Simulation summary

Heusler Ru2MnGa [Fm-3m]; r2SCAN+D3; atomic volume: 13.1 A^3/atom